[DFT (PBEsol)] PbZn5S4Te2 (R3): cell volume V (hexagonal axes, 36 atoms) = 866.2 Å³, volume per atom = 24.06 Å³